{"compound": "rhombohedral GaSiTe", "space_group": "No. 166", "method": "r²SCAN+rVV10", "1D u_rms(Ga) at 298 K [Å]": 0.113, "1D u_rms(Si) at 298 K [Å]": 0.102, "1D u_rms(Te) at 298 K [Å]": 0.111}
{"compound": "TlAuCl4", "space_group": "C2/c", "method": "r²SCAN+rVV10", "1D u_rms(Tl) at 298 K [Å]": 0.193, "1D u_rms(Au) at 298 K [Å]": 0.147, "1D u_rms(Cl) at 298 K [Å]": 0.179}
{"compound": "orthorhombic Ba₂Sr₂Fe₄O₁₁", "space_group": "No. 65", "method": "r²SCAN+U", "1D u_rms(Ba) at 298 K [Å]": 0.072, "1D u_rms(Sr) at 298 K [Å]": 0.074, "1D u_rms(Fe) at 298 K [Å]": 0.063, "1D u_rms(O) at 298 K [Å]": 0.085}
{"compound": "orthorhombic SrPdCd₂", "space_group": "No. 63", "method": "r2SCAN meta-GGA", "1D u_rms(Sr) at 298 K [Å]": 0.116, "1D u_rms(Pd) at 298 K [Å]": 0.114, "1D u_rms(Cd) at 298 K [Å]": 0.118}